Calculated properties

We ran r²SCAN+rVV10 on orthorhombic Fr2Rb2OBr2 in Pbam, #55 and found that its volume of the unit cell (14 atoms) is 545.6 Å³.